We ran r²SCAN + SOC on WMnIr2 (#139) and found that its orbital moments (spins along c, Mn) is 0.059 μB and its orbital moments (spins along a, Mn) is 0.047 μB.